First-principles data

r2SCAN run on Pd2TaGa (space group P4/mmm) finished: ε2^inter(0.5 eV) = 58, ε2^inter(0.75 eV) = 36, ε2^inter(1 eV) = 24, ε2^inter(1.25 eV) = 21, ε2^inter(1.5 eV) = 16, ε2^inter(2 eV) = 13
r2SCAN run on LaIn3 (space group I4/mmm) finished: ε2^inter(3 eV) = 7.6, ε2^inter(5 eV) = 6.5